DFT results

With LDA, we obtain for Sr3CaO4 (space group Pm-3m, cubic) a cell volume of 125.0 Å³ and a number of formula units Z of 1. Calculations on Zn5SeTe4 (space group Cm, monoclinic) with Stillinger-Weber (force field) yield a cell volume of 543.7 Å³ and a number of atoms in the cell of 20. With r²SCAN+rVV10, we obtain for AuAlTe2 (space group P1, triclinic) a cell volume (8 atoms) of 244.4 Å³. With r²SCAN, we obtain for Sc2Fe (space group P-1, triclinic) a cell volume of 119.0 Å³, a number of atoms in the cell of 6 and a volume per atom of 19.84 Å³. With PBE, we obtain for Be2B3 (space group R-3m, rhombohedral) a cell volume (hexagonal axes, Z = 3) of 107.2 Å³. Calculations on Ta3Sb4 (space group I4/mmm, tetragonal) with r²SCAN yield a cell volume of 291.6 Å³ and a number of atoms in the cell of 14. With r²SCAN, we obtain for La3MgAg2 (space group P4/mmm, tetragonal) a cell volume (6 atoms) of 173.9 Å³. With r²SCAN, we obtain for LiMoF5 (space group P4/n, tetragonal) a cell volume (Z = 2) of 189.3 Å³. With PET-OMat-S (machine-learned potential), we obtain for CsCl-type CaPd a cell volume of 44.38 Å³, a number of formula units Z of 1 and a volume per atom of 22.19 Å³. Calculations on L12 Cu3Pd (space group Pm-3m, cubic) with MEAM (force field) yield a cell volume (4 atoms) of 48.19 Å³. Calculations on SrPtO3 (space group P63cm, hexagonal) with r²SCAN yield a cell volume of 420.0 Å³, a number of atoms in the cell of 30 and a volume per atom of 14.00 Å³. With MACE-MPA-0 (machine-learned potential), we obtain for PrAgSb2 (space group P4/nmm, tetragonal) a cell volume (8 atoms) of 211.2 Å³ and a volume per atom of 26.40 Å³.